Computed values

Formula & Symmetry & Method & Remark & net magnetic moment [μB per formula unit] \\
\hline
FeNiCl$_4$ & Cmmm & r²SCAN & another spin order may be lower & 2.00 \\
NaGdBr$_4$ & P$\bar{1}$ & r²SCAN+rVV10 & - & 7.00 \\
ZnPd(CN)$_4$ & P4$_2$/mcm & r²SCAN & - & 0.00 \\
CuIn$_2$AsTe$_2$ & Imm2 & r²SCAN+rVV10 & - & 0.00 \\